r²SCAN gives rhombohedral BaSr4In2 (space group R-3m) a field gradient Vzz (Ba) of 0.82 ×10²¹ V/m², a field gradient's asymmetry (Ba) of 0.00, a quadrupole coupling size (Ba) of 4.67 MHz, a highest NQR line (Ba) of 2.33 MHz, a field gradient Vzz (In) of 0.20 ×10²¹ V/m² and a field gradient's asymmetry (In) of 0.00. MACE-MPA-0 (machine-learned potential) predicts that La2Sc4Bi2S (space group Cm) has a volume of 27.1 Å³/atom.